hybrid HSE06, quasi-harmonic to first order predicts that TiVO3 in R-3 has a mean linear thermal expansion at 300 K by HSE06 of 6.4 10⁻⁶/K, a mean linear thermal expansion from 300 to 1000 K by HSE06 of 7.8 10⁻⁶/K, a mean Grüneisen parameter at 300 K by HSE06 of 1.17 and a thermal pressure coefficient at 300 K by HSE06 of 3.46 MPa/K.